Calculated properties

Crystal & Symmetry & Functional & Result \\
\hline
HCrO2 & I4/m & LDA & unit cell volume 294.3 Å³; number of atoms in the cell 32; volume per atom 9.198 Å³ \\
BeSi2CN2 & I-4m2 & HSE & unit cell volume (Z = 2) 106.8 Å³; volume per atom 8.900 Å³ \\
ScAg2 & I4/mmm & GGA-PBE & unit cell volume (Z = 2) 113.8 Å³ \\
TiZrGe & P4/nmm & TM & unit cell volume 108.9 Å³; number of atoms in the cell 6 \\
InS2 & C2/m & HSE06+D3(BJ) & unit cell volume 261.7 Å³; number of formula units Z 4; volume per atom 21.81 Å³ \\
Cd3Hg3Se5Te & P3m1 & GGA-PBEsol & unit cell volume 353.1 Å³; number of formula units Z 1 \\
TaVO5 & P21/m & optB86b-vdW & conventional cell volume 182.1 Å³; number of atoms in the cell 14; volume per atom 13.00 Å³ \\
Ta4FeGe & P4/mcc & r²SCAN & unit-cell volume (12 atoms) 196.0 Å³ \\
RbTlSiSe3 & P1 & r²SCAN+rVV10 & volume of the conventional unit cell (12 atoms) 365.5 Å³ \\
TiVO4 & I-4m2 & GGA-PBE & volume of the conventional unit cell (Z = 2) 136.2 Å³ \\
SnSi3 & R3m & GGA-PBE & cell volume (hexagonal axes) 288.2 Å³; number of formula units Z 3 \\
NbWS3Cl & P3m1 & HSE06+D3 & unit cell volume 104.6 Å³; number of formula units Z 1 \\
GaNHF & P-3m1 & HSE06+D3 & unit cell volume (Z = 2) 92.64 Å³ \\
VNi5 & C2/m & SevenNet-0 (machine-learned potential) & volume of the unit cell 131.2 Å³; number of formula units Z 2 \\
Ag3Al5 & Amm2 & MACE-MPA-0 (machine-learned potential) & unit-cell volume 267.6 Å³; number of atoms in the cell 16; volume per atom 16.72 Å³ \\
LaFeGe & P-62m & r²SCAN & unit cell volume (9 atoms) 200.3 Å³ \\
TmTa2N4 & Cmcm & r²SCAN & cell volume V (28 atoms) 320.9 Å³ \\
Ge2TeSe & Pmc21 & rVV10 & conventional cell volume 221.9 Å³; number of formula units Z 2 \\
W2N & P63/mmc & BEEF-vdW & cell volume 74.19 Å³; number of atoms in the cell 6 \\
SrSWO6 & P3 & r²SCAN & conventional cell volume 129.6 Å³; number of formula units Z 1 \\
BaCaSn2O6 & P4/mmm & r²SCAN & cell volume 135.3 Å³; number of formula units Z 1 \\
zinc orthostannate & R-3 & r²SCAN & unit cell volume (hexagonal axes) 1630 Å³; number of atoms in the cell 126; volume per atom 12.94 Å³ \\
MnAuNiIn & F-43m & GGA-PBEsol & volume of the conventional unit cell 246.4 Å³; number of atoms in the cell 16; volume per atom 15.40 Å³ \\
MgAl2Te4 & I-4 & r²SCAN+rVV10 & unit cell volume (14 atoms) 450.9 Å³ \\
C16H22Br6F2P2Sn & P-1 & SevenNet-l3i5+D3(BJ) (machine-learned potential) & volume of the unit cell (Z = 1) 635.5 Å³ \\
Be2SeTe & I-42d & r²SCAN & unit cell volume 316.8 Å³; number of formula units Z 4 \\
LaPuNBr3 & C2/m & r²SCAN+rVV10 & unit cell volume (24 atoms) 661.9 Å³ \\
Ti5Ru4Zn & P4/mmm & PET-OMat-S (machine-learned potential) & volume of the conventional unit cell 148.1 Å³; number of atoms in the cell 10 \\
MgInNH2 & P-6m2 & rev-vdW-DF2 & conventional cell volume 94.40 Å³; number of formula units Z 1 \\
thallium oxychloride & Pmmn & r²SCAN+D3(BJ) & unit-cell volume (Z = 2) 126.1 Å³ \\
TaNb5C4 & C2/m & r²SCAN & volume of the unit cell 260.8 Å³; number of formula units Z 2 \\
Au2As & Fm-3m & PET-OMAD-S (machine-learned potential) & volume of the unit cell (Z = 4) 236.7 Å³ \\